DFT-PBEsol run on (10-10) NiAs-type nickel polonide surface, film thickness 10.8 Å finished: density of states within about 0.2 eV of the Fermi level = 0.572 states/eV per atom
r2SCAN+rVV10 run on monoclinic CuAs7PS7Cl in P2_1/c, monoclinic finished: energy above hull = 0.0 meV/atom, cohesive energy = 3.30 eV/atom, density = 3.41 g/cm³
DFT-r2SCAN run on KAgMnCl6 in P312 finished: calculated band gap = 0.58 eV
r2SCAN+rVV10 run on triclinic C11H6O4 in P-1, triclinic finished: elastic constant (C45) = 1.7 GPa, elastic constant (C46) = -1.0 GPa, elastic constant (C56) = -3.2 GPa
r2SCAN with the coupling to phonons run on ScNb5C6 in P4/mmm, spin-orbit: if heavy finished: Sommerfeld coefficient γ in r2SCAN, with any correction for spin-orbit coupling = 16.87 mJ/(mol K²)
DFT-r2SCAN run on hexagonal Tl3BO3 (thallium(I) orthoborate) in P6_3/m, hexagonal finished: hole mass (in the ab plane) = 1.4 m_e, hole mass (along c) = 1.2 m_e
DFT-r2SCAN run on triclinic Ba2PbO3 in P-1, triclinic finished: energy above hull = 42 meV/atom, cohesive energy = 4.84 eV/atom, density = 6.54 g/cm³, formation energy with spin-orbit coupling = -2.248 eV/atom
DD-RSH-CAM run on wurtzite-stannite Cu2ZnGeS4 in Pmn21, Cu on Zn's site finished: transition level above valence band (0/-1) = 0.81 eV, transition level below conduction band (0/-1) = 1.51 eV